First-principles data

At the r2SCAN+rVV10 level, Ni2SiSr2 (R-3m) shows an energy above hull of 27 meV/atom, a cohesive energy of 4.08 eV/atom and a density of 4.24 g/cm³. According to r2SCAN+rVV10, ordered SrTe0.5Se0.5 (R-3m) has an energy above hull of 17 meV/atom, a cohesive energy of 4.47 eV/atom, a density of 4.72 g/cm³ and a formation energy with spin-orbit coupling of -2.192 eV/atom. According to r2SCAN, Li3Sc3TiSe8 (R-3m) has an energy above hull of 15 meV/atom, a cohesive energy of 4.49 eV/atom and a density of 4.30 g/cm³. At the r2SCAN level, BiO8PuY2 (Cmmm) shows an energy above hull of 120 meV/atom, a cohesive energy of 5.78 eV/atom, a density of 6.98 g/cm³ and a formation energy with spin-orbit coupling of -2.750 eV/atom. At the r2SCAN level, Ga4GeS7 (Pc) shows an energy above hull of 7 meV/atom, a cohesive energy of 3.71 eV/atom and a density of 3.45 g/cm³. At the r2SCAN+U level, Co3F4O2 (P-1) shows an energy above hull of 89 meV/atom and a density of 4.79 g/cm³. According to r2SCAN, Mg4B6O12Se (I-43m) has an energy above hull of 0.0 meV/atom, a cohesive energy of 6.16 eV/atom and a density of 3.12 g/cm³. At the r2SCAN level, InNaP2S7 (C2) shows an energy above hull of 20 meV/atom, a cohesive energy of 3.39 eV/atom and a density of 2.48 g/cm³. At the r2SCAN+rVV10 level, TlRuCl6 (R-3m) shows an energy above hull of 38 meV/atom, a cohesive energy of 2.98 eV/atom, a density of 4.24 g/cm³ and a formation energy with spin-orbit coupling of -0.845 eV/atom. According to r2SCAN+U, Ba2Fe10NiO22Sn2 (P-3m1) has an energy above hull of 0.0 meV/atom, a density of 5.63 g/cm³ and a formation energy with spin-orbit coupling of -1.916 eV/atom. At the r2SCAN level, BrCuO2Sr2 (R-3m) shows an energy above hull of 0.0 meV/atom, a cohesive energy of 4.70 eV/atom and a density of 4.36 g/cm³. At the r2SCAN+U level, F5Fe4O3 (Pc) shows an energy above hull of 60 meV/atom and a density of 4.52 g/cm³. As measured, O2Sn (P42/mnm) has a formation enthalpy of -577.6 kJ/mol (298 K). As measured, O2Sn (cassiterite, P42/mnm) has a density of 6.99 g/cm³ (pure material). As measured, O2Sn (rutile, P42/mnm) has a cohesive energy of 330 kcal/mol. According to r2SCAN, O2Sn (Pnma) has an energy above hull of 123 meV/atom, a cohesive energy of 4.73 eV/atom, a density of 6.11 g/cm³ and a formation energy with spin-orbit coupling of -1.739 eV/atom. At the r2SCAN+rVV10 level, HfS3Sr (R-3) shows an energy above hull of 65 meV/atom, a cohesive energy of 5.63 eV/atom, a density of 4.81 g/cm³ and a formation energy with spin-orbit coupling of -2.055 eV/atom. According to r2SCAN, Lu2O2Se (P-3m1) has an energy above hull of 0.0 meV/atom, a cohesive energy of 6.72 eV/atom and a density of 9.45 g/cm³. According to r2SCAN+rVV10, C8H8CdN4S2 (C2/c) has an energy above hull of 189 meV/atom, a cohesive energy of 4.72 eV/atom and a density of 2.06 g/cm³. In the lab, H2O (Cmc21) shows a density of 0.92 g/cm³ (ice XI (orthorhombic)). In the lab, H2O (hexagonal, P63/mmc) shows a cohesive energy of 3.3365 eV per atom (0 K). At the r2SCAN+rVV10 level, ice XI (H2O) shows an energy above hull of 0.0 meV/atom, a cohesive energy of 3.57 eV/atom and a density of 1.01 g/cm³. According to r2SCAN+U, CrO5SrV (C2/c) has an energy above hull of 76 meV/atom and a density of 4.37 g/cm³. At the r2SCAN+rVV10 level, ordered Rb0.2Na0.8I (C2/m) shows an energy above hull of 20 meV/atom, a cohesive energy of 2.76 eV/atom, a density of 3.77 g/cm³ and a formation energy with spin-orbit coupling of -1.485 eV/atom. According to r2SCAN, Ca2O8Tc3 (C2/m) has an energy above hull of 29 meV/atom, a cohesive energy of 5.74 eV/atom and a density of 5.08 g/cm³. At the r2SCAN+rVV10 level, Rb8Br5Cl3 (R-3m) shows an energy above hull of 8 meV/atom, a cohesive energy of 3.21 eV/atom and a density of 3.23 g/cm³. According to r2SCAN+rVV10, AuBr3K4 (Cmmm) has an energy above hull of 37 meV/atom, a cohesive energy of 3.01 eV/atom, a density of 3.50 g/cm³ and a formation energy with spin-orbit coupling of -1.495 eV/atom. According to r2SCAN, Ag2La2O2SeTe (P4mm) has an energy above hull of 3 meV/atom, a cohesive energy of 5.17 eV/atom, a density of 7.16 g/cm³ and a formation energy with spin-orbit coupling of -2.162 eV/atom. At the r2SCAN+rVV10 level, Pr(ClO3)3·2H2O (P212121) (remark: 4f levels left out) shows an energy above hull of 76 meV/atom and a density of 3.11 g/cm³. According to r2SCAN+U, F6InMoPb (P-31c) has an energy above hull of 103 meV/atom, a density of 5.32 g/cm³ and a formation energy with spin-orbit coupling of -2.396 eV/atom. At the r2SCAN+U level, F6MoTlZn (Imma) shows an energy above hull of 9 meV/atom, a density of 5.22 g/cm³ and a formation energy with spin-orbit coupling of -2.525 eV/atom. According to r2SCAN+rVV10, C14H14Cl2N2O4Pt (C2/c) has an energy above hull of 246 meV/atom, a cohesive energy of 4.90 eV/atom, a density of 2.30 g/cm³ and a formation energy with spin-orbit coupling of -0.297 eV/atom. According to r2SCAN+rVV10, As6Ba4Cd3Li2 (Cmcm) has an energy above hull of 0.0 meV/atom, a cohesive energy of 3.33 eV/atom and a density of 5.60 g/cm³. According to r2SCAN+rVV10, Br3CsMg (P63/mmc) has an energy above hull of 0.0 meV/atom, a cohesive energy of 3.32 eV/atom and a density of 4.14 g/cm³. At the r2SCAN+rVV10 level, C17H11Cl2CuHgN5 (P-1) shows an energy above hull of 278 meV/atom, a cohesive energy of 5.09 eV/atom, a density of 2.35 g/cm³ and a formation energy with spin-orbit coupling of 0.001 eV/atom. According to r2SCAN, AsF4Tl (C2) has an energy above hull of 8 meV/atom, a cohesive energy of 3.57 eV/atom, a density of 5.26 g/cm³ and a formation energy with spin-orbit coupling of -2.128 eV/atom. According to r2SCAN+U, NiO9P2Ta (Pnma) has an energy above hull of 129 meV/atom, a density of 4.24 g/cm³ and a formation energy with spin-orbit coupling of -2.329 eV/atom.